DFT results

With DFT-r2SCAN, we obtain for triclinic Na$_{2}$LiInBr$_{2}$Cl$_{4}$ (space group P1) a volume of the conventional unit cell of 265.4 Å³, a number of formula units Z of 1 and a volume per atom of 26.54 Å³.
With DFT-r2SCAN, we obtain for tetragonal HfFe$_{4}$Ge$_{2}$ (space group P4$_{2}$/mnm) a unit-cell volume of 195.3 Å³ and a number of formula units Z of 2.
With PBE+D3(BJ), we obtain for K2Na2OBr2 (space group I4/mmm) a unit-cell volume of 386.7 Å³, a number of formula units Z of 2 and a volume per atom of 27.62 Å³.
Calculations on triclinic GaSeTe (space group P1) with DFT-PBEsol yield a unit cell volume of 158.2 Å³ and a number of formula units Z of 2.
With PBE+D3(BJ), we obtain for hexagonal InGaTe$_{2}$ (space group P$\bar{6}$m2) a unit cell volume of 258.4 Å³ and a number of formula units Z of 2.
Calculations on rhombohedral HgMg$_{4}$STe$_{4}$ (space group R3m) with DFT-PBEsol yield a volume of the conventional unit cell (hexagonal axes, 30 atoms) of 938.0 Å³.
With HSEsol, we obtain for orthorhombic LuZrSi$_{2}$ (space group Amm2) a volume of the conventional unit cell of 145.9 Å³, a number of formula units Z of 2 and a volume per atom of 18.24 Å³.
With SevenNet-l3i5 (machine-learned potential), we obtain for tetragonal ZrGeO$_{4}$ (space group I4$_{1}$/a) a cell volume V (24 atoms) of 260.3 Å³ and a volume per atom of 10.85 Å³.